Simulation summary

At the r2SCAN shifted to the HSE06 gap level, Sr3TbRhO6 [R-3c] shows a n_∞ of 2.04, a clamped-ion dielectric permittivity ε(∞) of 4.14, an index of refraction at 589 nm of 2.08, a birefringence in the long-wavelength limit of 0.114, a birefringence (λ = 589 nm) of 0.127 and a V_d of 30.

At the r2SCAN+rVV10 level, hexagonal YSi2(10-10)/orthorhombic InGaN2(100) [wurtzite (11-20)] shows a shortest interatomic distance across the interface of 1.76 Å and an interface dipole potential step ΔV of 0.86 eV.

According to DFT (r2SCAN), AgPd3Ba4 [Pmm2, No. 25] has a volume per atom of 32.0 A^3/atom.

According to AMSET without the carriers' screening of phonons (r2SCAN's bands fitted to HSE06's, with spin-orbit coupling), CaAl2Si2-type Cd2BaAs2 has a relative contribution of polar optical phonons to hole scattering in the pure crystal at 300 K of 99 %, an AMSET p-type PF_best/PF_worst at 300 K and the optimal doping for the best axis of 1.1, a p-type PF_max (AMSET, best axis, 300 K) of 7.6 μW/(cm K²), a σ (p = 10¹⁹ cm⁻³, 300 K, AMSET) of 110 S/cm and an AMSET carrier mobility at a p-type doping level of 10¹⁹ cm⁻³ and T = 300 K of 69 cm²/Vs.

According to hybrid DFT (HSE06), Mg on the Sc site (Mg_Sc) in ScAgBaSe3 [P2_1/m, No. 11] has a (0/-1) defect level above the top of the valence band of 0.03 eV and a (0/-1) defect level below the bottom of the conduction band of 1.39 eV.

At the r2SCAN+rVV10 level, CuC6H8O4·2H2O [P-1, No. 2] shows a B/G of 2.25, a longitudinal speed of sound of 5.15 km/s, a transverse sound velocity of 2.72 km/s, a mean sound speed of 3.04 km/s, a Debye temperature of 454 K and an amorphous limit of the lattice thermal conductivity of 1.5 W m-1 K-1.

At the r2SCAN+rVV10 level, amorphous Al0.5Si0.38Zr0.12Ox (remark: a learned potential made the glass; this method failed its lab check; its conductivities tend to be low) shows a thermal conductivity at 600 K from Allen-Feldman theory of 1.19 W m-1 K-1.

At the r2SCAN+U+rVV10 level, KHgCoCl5 [C2/c] shows an electron density-of-states effective mass of 0.85 m₀, a 300 K effective density of conduction-band states N_C of 2e+19 cm^-3, a CB1–CB2 separation within the CBM spin channel of 0.36 eV, an effective hole mass of 2.6 m₀, a m*_DOS,h of 2.9 m₀ and a 300 K effective density of valence-band states N_V of 1.2e+20 cm^-3.